DFT results

[r²SCAN+rVV10 and r²SCAN] SrCuScTeSe2 (Cmcm): dimensionless Fröhlich coupling strength for electrons = 1.66, electron polaron binding energy Ep = 41 meV, electron polaron effective mass = 1.2 mₑ, valence-band Fröhlich constant = 1.21, polaronic binding energy of a hole = 30 meV, hole polaron effective mass = 0.52 mₑ
[r²SCAN+rVV10 and r²SCAN] C3H12Li2N6O7S (No. 15): dimensionless Fröhlich coupling strength for electrons = 4.88, electron polaron binding energy Ep = 306 meV, mean energy of the longitudinal polar phonons = 59 meV